Crystal	Space group	Functional	Remark	Total magnetic moment [μB per formula unit]
Fe2Rh3Si	P4/mmm	DFT (r2SCAN)	the magnetic order is undecided	8.23
BaNiO2	P3121	DFT (r2SCAN)	-	2.0
Cs2NaCrI6	P-3m1	DFT (r2SCAN)	-	0.00
Na2HgPb	P63/mmc	DFT (r2SCAN)	-	0.00
YSc(BO3)2	R-3	DFT (r2SCAN)	-	0.00
eskolaite (chromium(III) oxide)	-	LDA+U	-	0.00
CsRh10Al8Te2	Amm2	DFT (r2SCAN)	the magnetic order is undecided	0.18
MgMnTeO6	P312	HSEsol	not the ground state	3.00